| Crystal | Space group | Method | Highest polar LO phonon frequency [cm^-1] |
|---|---|---|---|
| HfP2S6 | Fdd2 | r2SCAN and r2SCAN+rVV10 | 619 |
| tetragonal SnSiSe4 | #112 | r2SCAN and r2SCAN+rVV10 | 467 |